LiBiS2 (lithium bismuth sulfide) in #166 by G0W0 from r2SCAN → calculated difference between the direct and fundamental G0W0 band gaps without excitonic effects 0.00 eV